First-principles data

BaYCu2Si2 [P-3m1] | PET-OMat-S (machine-learned potential) | cell volume (Z = 1): 130.3 Å³
CdPb3Se3Te [R3m] | PBEsol+U | cell volume (hexagonal axes, 24 atoms): 735.8 Å³
MgY2Te4 [R-3m] | HSE06+D3 | cell volume (hexagonal axes, 21 atoms): 674.9 Å³
GeSi5N8 [R-3m] | r²SCAN | cell volume (hexagonal axes): 358.2 Å³ | number of formula units Z: 3 | volume per atom: 8.528 Å³
Ag4Cl2IBr [I-4] | HSE | cell volume (16 atoms): 488.2 Å³ | volume per atom: 30.52 Å³
Ta2V5 [I4/mmm] | r²SCAN | cell volume: 206.2 Å³ | number of formula units Z: 2
LiAlSe2 [Fdd2] | SCAN | cell volume: 736.3 Å³ | number of atoms in the cell: 32
AgMgPS2O2 [C2] | GGA-PBEsol | cell volume: 255.9 Å³ | number of formula units Z: 2